At the DFT (r2SCAN) level, La2Fe2Co12Zn3 intermetallic (R32) shows a magnetization M of 1.27 μ_B/atom.
At the DFT (r2SCAN) level, RhO(OH) (P212121) shows a computed smallest direct band-gap energy E_g,dir of 1.38 eV.
At the DFT (r2SCAN) level, the potassium gold arsenide KAu2As4 (I4/mmm) shows a calculated density of 6.70 g/cc, an E_coh of 2.87 eV/atom and a density of states at the Fermi energy of 0.25 per eV per atom.
At the DFT (PBEsol) level, the scandium indium nitride ScInN2 (P-4m2) shows an average volume per atom of 14.8 A^3/atom.